Calculated properties

- Ga1 Se2 Te1 (Pm): HSE computed smallest direct band-gap energy E$_g$,dir 1.30 eV, computed SOC-corrected band gap 1.25 eV, computed direct band gap with SOC 1.25 eV
- Se1 Te3 Zn4 (P-43m), F incorporated on the Te sublattice: r²SCAN+rVV10 with HSE06 band edges trap level E$_t$ − E$_v$ (+1/-1) 1.29 eV, trap depth E$_c$ − E$_t$ (+1/-1) 0.80 eV